ZnBeTe2 (P-4m2) / r2SCAN / net moment per formula unit 0.00 μB
Ni3CuSnP10 (R3m) / PBE / net moment per formula unit 0.00 μB
Mg2Sn2AsP3 (C2) / HSE06 / net moment per formula unit 0.00 μB
Hf5VPd4 (Cmmm) / r2SCAN (remark: another spin order may be lower) / net moment per formula unit 0.92 μB
Ti3Al5 (C2/m) / r2SCAN / net moment per formula unit 0.00 μB
MgZn2O3 (Immm) / r2SCAN / net moment per formula unit 0.00 μB
nitrogen trifluoride (NF3) (P63mc) / r2SCAN+rVV10 / net moment per formula unit 0.00 μB
VSeCl (I-4m2) / r2SCAN / net moment per formula unit 2.00 μB